When Nb8Mn3Fe5 (space group Pm-3m, cubic) is calculated with PBEsol (remark: another spin order may be lower), the magnetic moment is 4.54 μB/formula unit.
We ran HSE06 on Na8Tl7Ni8GaF48 (space group P312, trigonal) (remark: the magnetic order is undecided) and found that its total spin moment is 0.00 μB per formula unit.
We ran r²SCAN+rVV10 on BaSrAuP (space group F-43m, cubic) and found that its net moment is 0.00 μB/formula unit.
We ran PBEsol on Fe2Co2Ni3Pt (space group I4mm, tetragonal) (remark: another spin order may be lower) and found that its total moment μ_tot is 10.74 μB per formula unit.
When CeAgSi2 (space group Cmcm) is calculated with PBE, the total spin moment per formula unit is 0.50 μB.
We ran r²SCAN+rVV10 on Ba2MnInSe5 (space group Cmc21) and found that its net magnetic moment is 4.00 μB/formula unit.
We ran r2SCAN on La2AlO4 (space group P21/c) (remark: the magnetic order is undecided) and found that its net magnetisation per formula unit is 1.00 Bohr magnetons.
We ran r2SCAN on RhAsTe (space group Pmn21, orthorhombic) and found that its total moment μ_tot is 0.00 μB per formula unit.
When CaNiO2 (space group P4/mmm) is calculated with LDA (remark: another spin order may be lower), the magnetic moment per formula unit is 0.50 μB.
We ran r2SCAN on ScIn3S6 (space group R3, rhombohedral) and found that its total moment μ_tot is 0.00 μB per formula unit.
When Hf4Ta5W10 (space group R3m, rhombohedral) is calculated with r2SCAN, the magnetic moment is 0.00 μB per formula unit.
We ran r2SCAN on Cu2CdIn2Se5 (space group C2221, orthorhombic) and found that its total magnetic moment per formula unit is 0.00 μB.
When MgMnPd6 (space group I4mm) is calculated with v2-sregTM, the magnetic moment is 4.94 μB per formula unit.
We ran rev-vdW-DF2 on PdGeS3 (space group C2/m, monoclinic) and found that its total moment μ_tot is 0.00 μB per formula unit.
When Rb2CuTlF6 (space group Fm-3m, cubic) is calculated with AM05, the magnetic moment per formula unit is 0.32 μB.
When Sr2FeVO6 (space group P4/mmm, tetragonal) is calculated with LDA (remark: other calculations of this phase find no net moment), the total spin moment is 2.95 μB/formula unit.
When MnFe2Co (space group Pmm2, orthorhombic) is calculated with PBEsol (remark: another spin order may be lower), the total magnetic moment per formula unit is 7.61 μB.
When Pt3In2Bi (space group Cmcm) is calculated with r²SCAN+rVV10, the net moment is 0.00 μB/formula unit.
When HeMn2F6 (space group C2) is calculated with r²SCAN+U, the magnetic moment is 8.00 μB/formula unit.
We ran r²SCAN+rVV10 on Fe2NbSb (space group P4/mmm, tetragonal) and found that its total magnetic moment is 0.00 μB/formula unit.
When Li6AlSi (space group R-3m, rhombohedral) is calculated with PBE, the net magnetisation per formula unit is 0.00 Bohr magnetons.
We ran r²SCAN+rVV10 on Ca4LaCu4O8Cl2 (space group I4/mmm, tetragonal) and found that its total spin moment is 0.00 μB/formula unit.
We ran PBE on Sc3BTe (space group Pm-3m, cubic) and found that its net moment per formula unit is 0.00 μB.
When Fe6CoAl (space group P4/mmm, tetragonal) is calculated with r2SCAN, the magnetic moment per formula unit is 17.47 μB.
When ScSCl (space group Pmmn, orthorhombic) is calculated with PBE, the net magnetic moment is 0.00 μB/formula unit.
We ran r2SCAN on ScAuGe (space group P63mc, hexagonal) and found that its magnetic moment is 0.00 μB per formula unit.
When Mn2Al3Ga3 (space group C222, orthorhombic) is calculated with r2SCAN (remark: another spin order may be lower), the magnetic moment is 5.66 μB per formula unit.
We ran r²SCAN+rVV10 on orthorhombic FeSe2 and found that its total moment μ_tot is 0.00 μB per formula unit.
We ran LAK on KMnP (space group P4/nmm, tetragonal) (remark: not the ground state) and found that its total spin moment is 3.02 μB/formula unit.
We ran r²SCAN+U on Na3Y3MoO8 (space group C2/m, monoclinic) and found that its magnetic moment is 0.00 μB/formula unit.
When Sc2HfMn (space group P4/mmm, tetragonal) is calculated with PBEsol (remark: another spin order may be lower), the net magnetic moment is 1.67 μB/formula unit.
When SrPr2Sc2O7 (space group I4/mmm) is calculated with r2SCAN (remark: 4f moments left out), the total magnetic moment per formula unit is 0.00 μB.